Simulation summary

[HSE06] Ba2Ac2Mn4O11 [Cmmm]: calculated band gap = 1.5 eV
[r2SCAN] CaMgAu4 [#191]: unscreened free-carrier plasma energy ħω_p = 7.06 eV, minimum Drude plasma frequency over polarization directions = 5.26 eV, lowest plasmon energy = 3.02 eV, transparency bandwidth above the plasmon resonance = 0.00 eV, localized surface plasmon resonance quality factor −ε_1/ε_2 at 633 nm = 0.98, solar absorptance α_s (opaque) = 30 %
[r2SCAN with HSE06 band edges] rhombohedral perovskite BiAlO3, antisite Al on the Bi sublattice, at the chemical potential limit most favorable to the defect (remark: further charges may be stable): formation energy (E_F = E_g/2) = 2.79 eV
[r2SCAN shifted to the HSE06 gap] tribarium tungstate [#1]: static refractive index n(0) = 2.06, electronic part of the relative permittivity (ε_el) = 4.22, index of refraction at 589 nm = 2.11, long-wavelength Δn = 0.007, double refraction for 589 nm light = 0.008, Abbe number (ν_d) = 29